| Compound | Space group | Functional | Result |
|---|---|---|---|
| K2CeTe3O12 | R-3m | DFT (r2SCAN) | density of states effective mass for electrons 1.7 m₀; N_C (300 K) 5.5e+19 cm⁻³; CB1–CB2 separation 0.15 eV; hole effective mass m_p* 2.3 m₀; effective hole mass for density of states calculations 6.3 m₀; effective DOS N_v (T = 300 K) 4e+20 cm⁻³ |
| Ag2TiF8 | P-3m1 | DFT (r2SCAN) | density of states effective mass for electrons 4.1 m₀; N_C (300 K) 2.1e+20 cm⁻³; energy difference from the first conduction band to the next with the same spin 0.00 eV; hole effective mass m_p* 0.61 m₀; effective hole mass for density of states calculations 6.1 m₀; effective DOS N_v (T = 300 K) 3.8e+20 cm⁻³ |
| RbKNbBr6 | P-31c | r²SCAN+rVV10 | density of states effective mass for electrons 4.1 m₀; N_C (300 K) 2e+20 cm⁻³; energy difference from the first conduction band to the next with the same spin 0.00 eV; absolute energy difference between the majority- and minority-spin conduction band edges 0.46 eV; hole effective mass m_p* 6.5 m₀; effective hole mass for density of states calculations 3.9 m₀ |
| BiSbO3 | R-3 | r²SCAN+rVV10 | density of states effective mass for electrons 1.9 m₀; N_C (300 K) 6.8e+19 cm⁻³; CB1–CB2 separation 0.25 eV; hole effective mass m_p* 1.3 m₀; effective hole mass for density of states calculations 1.3 m₀; effective DOS N_v (T = 300 K) 3.9e+19 cm⁻³ |
| K3UBr6 | P21/c | r²SCAN+U | density of states effective mass for electrons 15 m₀; N_C (300 K) 1.4e+21 cm⁻³; energy difference from the first conduction band to the next with the same spin 0.00 eV; absolute energy difference between the majority- and minority-spin conduction band edges 0.11 eV; effective hole mass for density of states calculations 28 m₀; effective DOS N_v (T = 300 K) 3.6e+21 cm⁻³ |
| Li3SnSiO4(BO3) | P21/m | DFT (r2SCAN) | density of states effective mass for electrons 0.57 m₀; N_C (300 K) 1.1e+19 cm⁻³; CB1–CB2 separation 1.18 eV; hole effective mass m_p* 8.8 m₀; effective hole mass for density of states calculations 17 m₀; effective DOS N_v (T = 300 K) 1.8e+21 cm⁻³ |
| ZrFeIrAl | F-43m | DFT (r2SCAN) | density of states effective mass for electrons 4.3 m₀; N_C (300 K) 2.2e+20 cm⁻³; CB1–CB2 separation 0.00 eV; hole effective mass m_p* 0.40 m₀; effective hole mass for density of states calculations 1.0 m₀; effective DOS N_v (T = 300 K) 2.5e+19 cm⁻³ |
| C2H2KN5O2 | P21/c | r²SCAN+rVV10 | density of states effective mass for electrons 19 m₀; N_C (300 K) 2.1e+21 cm⁻³; CB1–CB2 separation 0.00 eV; hole effective mass m_p* 31 m₀; effective hole mass for density of states calculations 20 m₀; effective DOS N_v (T = 300 K) 2.2e+21 cm⁻³ |